Calculated properties

HSE06 predicts that lithium on the magnesium site complexed with scandium on the magnesium site in B1 MgO (remark: shallow levels aren't counted) has a highest stable charge state of 1 e and a q_min (most negative stable charge) of 0 e.
r2SCAN predicts that Ta2Ir2GaSb [I-42d] (at 600 K) has a κ_lat of 9.2 W/m-K, a kL (no isotope scattering) of 9.3 W/m-K, a lattice thermal conductivity κL for 100 nm grains of 6.1 W/m-K, a phonon thermal diffusivity Dph of 4.3 mm²/s, a volumetric heat capacity at constant volume of 2.16 MJ/(m³ K) and an anharmonic phonon line width in % of frequency (heat-capacity-weighted average) of 0.59.
r2SCAN predicts that CuNb(PO4)2 [P21/m] has a Cu-projected ⟨ωph⟩ of 140 cm^-1, a Nb-projected ⟨ωph⟩ of 263 cm^-1, a P-projected ⟨ωph⟩ of 621 cm^-1 and an O-projected ⟨ωph⟩ of 510 cm^-1.
PBEsol gives orthorhombic Mg3HfZr2Ni6 intermetallic [Immm] a vL (polycrystal) of 5.313 km/s, a speed of sound (shear waves, polycrystal) of 2.770 km/s and an elastic Debye temperature θD of 377.2 K.
r2SCAN gives orthorhombic Nb2V2CoNi intermetallic [Amm2] a Vzz at the Co nucleus of 1.21 ×10²¹ V/m², a cobalt electric field gradient (EFG) asymmetry parameter of 0.74, a Co quadrupolar coupling magnitude of 12.3 MHz, a position of the highest-frequency peak in the cobalt NQR spectrum of 2.47 MHz, a Vzz at the Ni nucleus of 2.99 ×10²¹ V/m² and a nickel electric field gradient (EFG) asymmetry parameter of 0.99.
r2SCAN predicts that trigonal Zr10Ga6N (zirconium gallium nitride) [P-31m] has an elastic constant C11 of 222 GPa, an elastic constant C12 of 99.3 GPa, an elastic constant C13 of 82.0 GPa, an elastic constant C33 of 149 GPa, an elastic constant C44 of 72.0 GPa and an elastic constant C15 of 14.3 GPa.
r2SCAN with spin–orbit coupling gives monoclinic Li5CuS3 (lithium copper sulfide) [C2/c] a magnitude of the valence-band spin splitting of 0.00 meV, a valence-band spin-splitting coefficient α of 0.00 eV Å, a CB spin splitting of 0.00 meV and a SOC-induced spin-splitting parameter α (conduction band) of 0.00 eV Å.
r2SCAN predicts that orthorhombic TiNbRu3Al intermetallic [Amm2] has a density of electronic states g(E) within roughly 0.2 eV on either side of the Fermi level of 0.176 states/eV per atom, a direction-averaged ωp of 3.049 eV and a product of resistivity and electron mean free path, averaged over directions of 30.45 10⁻¹⁶ Ω m².